Computed values

With PET-OMat-S (machine-learned potential), we obtain for AuCu₂In [#119] a unit cell volume of 126.6 Å³, a number of atoms in the cell of 8 and a volume per atom of 15.82 Å³.

With MACE-MPA-0+D3(BJ) (machine-learned potential), we obtain for Ca₂SiTe₄ [#11] a unit cell volume (14 atoms) of 426.7 Å³ and a volume per atom of 30.48 Å³.

With DFT (PBEsol), we obtain for Ni₃GeN [#63] a unit cell volume of 208.0 Å³, a number of formula units Z of 4 and a volume per atom of 10.40 Å³.

Calculations on HfWN₂ [#174] with DFT (PBE) yield a unit cell volume of 140.0 Å³, a number of formula units Z of 3 and a volume per atom of 11.66 Å³.

Calculations on RhAgCu₄ [#216] with HISS yield a unit cell volume (24 atoms) of 314.3 Å³ and a volume per atom of 13.10 Å³.

Calculations on PbTiN₂ [#166] with DFT (PBE) yield a unit cell volume (hexagonal axes, 12 atoms) of 159.0 Å³.

Calculations on Sc₂Te₃ (scandium sesquitelluride) [#2] with r2SCAN+rVV10 yield a unit cell volume (20 atoms) of 595.4 Å³.

Calculations on La₃SiN₄ [#140] with r2SCAN meta-GGA yield a unit cell volume of 506.2 Å³, a number of atoms in the cell of 32 and a volume per atom of 15.82 Å³.

With DFT (PBEsol), we obtain for L12 Ni₃In a unit cell volume (4 atoms) of 49.89 Å³.

With r2SCANh, we obtain for LiLuO₂ [#156] a unit cell volume of 49.52 Å³ and a number of atoms in the cell of 4.

With DFT (PBEsol), we obtain for YAgSe2 [C2/m] a unit cell volume of 397.1 Å³ and a number of formula units Z of 4.

Calculations on beta-plumbous oxide [#57] with rVV10 yield a unit cell volume (Z = 4) of 159.8 Å³.

Calculations on Ta₄WNb [#123] with PET-MAD-S 1.6 (machine-learned potential) yield a unit cell volume (Z = 1) of 106.2 Å³.

With PET-OMAD-S (machine-learned potential), we obtain for HgZnSnSeS₃ [#1] a unit cell volume of 171.5 Å³ and a number of formula units Z of 1.

Calculations on ordered Na₀.₅Li₀.₅Cl₀.₅I₀.₅ [#123] with DFT (PBEsol) yield a unit cell volume (4 atoms) of 98.83 Å³.

Calculations on SrCdZn [#129] with AM05 yield a unit cell volume (6 atoms) of 159.4 Å³.